Crystal  Symmetry  System  Theory  Remark  Calculated VBM–CBM gap [eV]  expt.
TbTeF  P4/nmm  -  DFT (LDA)  -  0.00  -
Na2CuMgCl5  Cmc2_1  -  DFT (r2SCAN)  -  2.58  -
ordered Zr3In0.5Ga0.5  Pm-3  -  DFT (r2SCAN)  -  0.00  -
CaMnB2O5  P21/c  -  hybrid DFT (HSE06)  -  4.93  -
Li2PtH6  Fm-3m  +1.2% biaxial strain in the (001) plane  hybrid DFT (HSE06)  -  3.91  -
MgMn2O4  Cm  -  hybrid DFT (HSE06)  -  2.04  -
Pt4Zn3In  I4/mmm  -  DFT (r2SCAN)  -  0.00  -
Ga4AlAs2Sb3  Imm2  -  hybrid DFT (HSE06)  -  0.77  -
K2NaLuF6  Fm-3m  -  DFT (r2SCAN)  -  6.13  -
Ca4NiCo3Si8O24  P1  -  hybrid DFT (HSE06)  -  4.75  -
Na2Li2Zn2SeS3  Cm  -  GW (G0W0 from PBE)  -  2.94  -
HgMg3Se3Te  P3m1  -  hybrid DFT (HSE06)  -  1.29  -
Mg4CdHgCu2Se8  Pm  -  hybrid DFT (HSE06)  -  0.00  -
Cs2GdHoSe4  P-3m1  -  hybrid DFT (HSE06)  4f levels left out  2.65  -
Li4Mg2Sn2SeS7  P1  -  PBE0  -  4.23  -
ilmenite MgTiO3  -  [1-100] axis strained uniaxially by -1.2%  hybrid DFT (HSE06)  -  5.32  unstrained MgTiO3 (geikielite, R-3): band gap 3.7 eV